{"compound": "As-doped Si(001) with −1% applied strain in Sb ambient (Δμ_Sb = −0.4 eV)", "method": "VASP (PBE)", "E_surf [J/m²]": 0.736, "clearing chemical potential [eV]": -0.877, "phase-boundary distance [eV]": 0.48, "energy of the segregated relative to the unsegregated state [eV]": -1.12}